Calculations on a sheet of AlGaMgS4 (R3m) (1 layer) with PBE+D3(BJ) yield a cleavage energy of 0.90 J/m2.

Calculations on a 2D sheet of MoTaS₄ (C2/m) (1 layer) with r2SCAN+D3(BJ) yield a cleavage energy of 0.47 J/m2.

Calculations on a 2D sheet of Sc₂SeTe₂ (R3m) (3 layers) with PET-OMAD-S+D3(BJ) (machine-learned potential) yield a cleavage energy of 0.66 J/m2.

With CHGNet 0.3.0+D3(BJ) (machine-learned potential), we obtain for a 2D sheet of WSeTe (P6₃mc) (2 layers) a cleavage energy of 0.63 J/m2.

Calculations on a 2D sheet of Pb₃K₂C₃O₉F₂ (P6₃/mmc) (1 layer) with MACE-MPA-0+D3(BJ) (machine-learned potential) yield a cleavage energy of 0.40 J/m2.

With rVV10, we obtain for a 2D sheet of BN (P6̄m2) (2 layers) a cleavage energy of 0.47 J/m2.

With PET-OMat-S+D3(BJ) (machine-learned potential), we obtain for a 2D sheet of ordered Mg₀.₅Zn₀.₅Cl₂ (C2/m) (2 layers) a cleavage energy of 0.21 J/m2.

Calculations on a 2D sheet of B₄N₃P (R3̄m) (1 layer) with PET-OMAD-S+D3(BJ) (machine-learned potential) yield a cleavage energy of 0.37 J/m2.

Calculations on a 2D sheet of Cr₃InO₄Cl₄ (Pmm2) (1 layer) with rVV10 yield a cleavage energy of 0.29 J/m2.

Calculations on a 2D sheet of FeS (P4/nmm) (3 layers) with LDA (remark: doubtful) yield a cleavage energy of 0.28 J/m2.

Calculations on a 2D sheet of ordered W₀.₅Mo₀.₅Se₂ (Pmmn) (1 layer) with MACE-MPA-0+D3(BJ) (machine-learned potential) yield a cleavage energy of 0.48 J/m2.

Calculations on a 2D sheet of BiMnSbTe₄ (R3m) (2 layers) with PBE+D3(BJ) yield a cleavage energy of 0.46 J/m2.

With PBE+D3(BJ), we obtain for a sheet of BiSbTe3 (P21/m) (1 layer) a cleavage energy of 0.47 J/m2.

Calculations on a 2D sheet of GeSSe (P2/m) (1 layer) with PBE+D3(BJ) yield a cleavage energy of 0.36 J/m2.

Calculations on a sheet of beta-InSe (P63/mmc) (1 layer) with MACE-MPA-0+D3(BJ) (machine-learned potential) yield a cleavage energy of 0.29 J/m2.

With PET-MAD-S 1.6+D3(BJ) (machine-learned potential), we obtain for a sheet of WMoS4 (Pmma) (3 layers) a cleavage energy of 0.51 J/m2.